DFT results

HfZrSi4 (Amm2) by DFT (r2SCAN) → mean interband ε2 from 800 to 2500 nm 27
ordered Mg₀.₅Zn₀.₅HfRh₂ (No. 166) by DFT (r2SCAN) → mean interband ε2 from 800 to 2500 nm 50
CsPtSn2 (Cmcm) by DFT (r2SCAN) → mean interband ε2 from 800 to 2500 nm 17
ordered Ta₀.₅Nb₀.₅W₇ (No. 65) by DFT (r2SCAN) → mean interband ε2 from 800 to 2500 nm 28
CoSe5 (P2/m) by DFT (r2SCAN) → mean interband ε2 from 800 to 2500 nm 17
Ir₆SrSi₄ (No. 187) by DFT (r2SCAN) → mean interband ε2 from 800 to 2500 nm 27
GaInZrSc (No. 99) by DFT (r2SCAN) → mean interband ε2 from 800 to 2500 nm 27
NaHg6Tl (P4/mmm) by DFT (r2SCAN) → mean interband ε2 from 800 to 2500 nm 35